formula; symmetry; method; result
Fe3PdPtNi2; P-1, triclinic; EAM (force field); "unit cell volume 169.2 Å³; number of formula units Z 2; volume per atom 12.09 Å³"
Ba; Fm-3m, cubic; r²SCAN; "unit cell volume 270.5 Å³; number of atoms in the cell 4"
In3AlAs4; Fmm2; r2SCAN+rVV10; "volume of the unit cell 851.3 Å³; number of atoms in the cell 32"
W3Tc; Pm-3n, cubic; GGA-PBEsol; unit-cell volume (8 atoms) 123.4 Å³
MgZrZnSn; Pmmm; GGA-PBEsol; "volume of the unit cell 76.49 Å³; number of atoms in the cell 4"
BaRh2GeP; I4mm, tetragonal; PET-OMAD-S (machine-learned potential); "cell volume V 200.8 Å³; number of formula units Z 2; volume per atom 20.08 Å³"
TiMoGe2; P-6m2, hexagonal; r²SCAN; "volume of the conventional unit cell 63.64 Å³; number of formula units Z 1"
ordered Sn0.25Si0.25Ge0.5; R3m, rhombohedral; GFN1-xTB (tight binding); "conventional cell volume (hexagonal axes, 12 atoms) 304.1 Å³; volume per atom 25.35 Å³"
Ba3Sn3N4; P21, monoclinic; r²SCAN; cell volume V (Z = 4) 1053 Å³
Sr2LaPd9; P63/mmc; r²SCAN; "unit cell volume (Z = 2) 462.0 Å³; volume per atom 19.25 Å³"
La3Ti4O12; Pmm2, orthorhombic; r²SCAN; volume of the unit cell (19 atoms) 235.8 Å³
CaLaPt; Cmcm, orthorhombic; BEEF-vdW; unit cell volume (12 atoms) 384.9 Å³